Calculated properties

r2SCAN meta-GGA gives Hf₃GeO₈ [P4̄3m] a V/N of 11 Å³/atom. r2SCAN+rVV10 gives Bi₂MgF₁₂ [P1̄] a V/N of 13 Å³/atom. r2SCAN meta-GGA gives TiTa₂B₂ [P4/mbm] a V/N of 12 Å³/atom. TM predicts that CuGa2PS2 [I-4m2] (+4.5% uniaxial strain along [001]) (remark: doubtful: the cell isn't fully relaxed) has a V/N of 19 Å³/atom. r2SCAN+rVV10 gives Zn₃PAt₃ [Pm] a V/N of 31 Å³/atom. DFT (PBEsol) gives HfNiAl [P6̄2m] (-1.2% [11̄00] uniaxial strain) a V/N of 15 Å³/atom. r2SCAN meta-GGA gives Ba₆Au₃Br₂ [C2/m] a V/N of 42 Å³/atom. r2SCAN+U predicts that K₄Pu₂Br₉ [P3̄c1] has a V/N of 39 Å³/atom.